DFT results

Q: What does r2SCAN+rVV10 give for Be₇Cd₂₄BiSe₃₂ (P4̄3m) (remark: the magnetic order is undecided)?
A: The magnetic moment is 0.44 μB per formula unit.